{"formula": "CaCd4Mn2O8", "sg": "Immm", "xc": "r²SCAN", "unit cell volume (30 atoms) [Å³]": 389.4, "volume per atom [Å³]": 12.98}
{"formula": "Ti5CuNi2", "sg": "I4/mmm", "xc": "r²SCAN", "cell volume V (Z = 2) [Å³]": 228.3, "volume per atom [Å³]": 14.27}
{"formula": "In2NSb", "sg": "P-4m2", "xc": "vdW-DF-cx", "unit-cell volume (Z = 1) [Å³]": 98.08}
{"formula": "BaSr3Mg2S4Br4", "sg": "Amm2", "xc": "PBEsol", "cell volume [Å³]": 751.1, "number of formula units Z": 2, "volume per atom [Å³]": 26.83}
{"formula": "Cs2TlBr3", "sg": "Immm", "xc": "r²SCAN", "volume of the conventional unit cell (Z = 2) [Å³]": 536.8, "volume per atom [Å³]": 44.73}
{"formula": "BaSr3Mg2Sb4", "sg": "Cm", "xc": "HISS", "cell volume V [Å³]": 708.5, "number of formula units Z": 2}
{"formula": "WNi2", "sg": "Immm", "xc": "r²SCAN", "unit cell volume [Å³]": 72.66, "number of formula units Z": 2, "volume per atom [Å³]": 12.11}
{"formula": "Ti2SiC", "sg": "R3m", "xc": "HSE12s", "unit cell volume (hexagonal axes, Z = 3) [Å³]": 151.5}
{"formula": "Cs5AuSn4", "sg": "Cc", "xc": "r²SCAN", "conventional cell volume (Z = 4) [Å³]": 2112}
{"formula": "YInGa6N8", "sg": "C2/m", "xc": "GFN1-xTB (tight binding)", "unit cell volume [Å³]": 349.5, "number of formula units Z": 2}
{"formula": "Hf2Zr7InC8Sb", "sg": "R3m", "xc": "r²SCAN", "unit cell volume (hexagonal axes, 57 atoms) [Å³]": 836.2}
{"formula": "Ca2CuSi", "sg": "Fm-3m", "xc": "vdW-DF-cx", "unit cell volume (16 atoms) [Å³]": 348.2}
{"formula": "MgSc2O4", "sg": "Cmce", "xc": "SevenNet-0+D3(BJ) (machine-learned potential)", "unit cell volume (28 atoms) [Å³]": 321.4, "volume per atom [Å³]": 11.48}
{"formula": "Sc6PtCu5", "sg": "Cmmm", "xc": "PET-OMat-S (machine-learned potential)", "unit-cell volume [Å³]": 415.7, "number of atoms in the cell": 24}
{"formula": "Ti3Cu3SiGe2", "sg": "P-62m", "xc": "optPBE-vdW", "conventional cell volume [Å³]": 131.0, "number of formula units Z": 1, "volume per atom [Å³]": 14.56}
{"formula": "BaSr3Be4Si4", "sg": "P-3m1", "xc": "r²SCAN", "volume of the conventional unit cell [Å³]": 267.6, "number of formula units Z": 1}
{"formula": "MgAgAs-type TiPtGe", "xc": "r²SCAN", "cell volume [Å³]": 210.6, "number of formula units Z": 4}
{"formula": "VCr2Sn", "sg": "Fm-3m", "xc": "LDA", "remark": "doubtful", "unit cell volume [Å³]": 219.2, "number of atoms in the cell": 16}
{"formula": "IrPtNi2Ge2", "sg": "P4mm", "xc": "PET-OMat-S (machine-learned potential)", "cell volume V (Z = 1) [Å³]": 82.00, "volume per atom [Å³]": 13.67}
{"formula": "Hf7As4", "sg": "C2/m", "xc": "OFR2", "unit-cell volume (44 atoms) [Å³]": 829.0}
{"formula": "tausonite (SrTiO3)", "xc": "r²SCAN", "unit cell volume [Å³]": 59.93, "number of atoms in the cell": 5}
{"formula": "Zr4InSbN2", "sg": "P-6m2", "xc": "r²SCAN", "unit cell volume [Å³]": 140.2, "number of formula units Z": 1}
{"formula": "cubic perovskite KMnF3", "sg": "Pm-3m", "xc": "r2SCANh", "unit cell volume [Å³]": 72.65, "number of formula units Z": 1}
{"formula": "NbWMo2S8", "sg": "Pmm2", "xc": "rev-vdW-DF2", "volume of the conventional unit cell [Å³]": 220.4, "number of formula units Z": 1}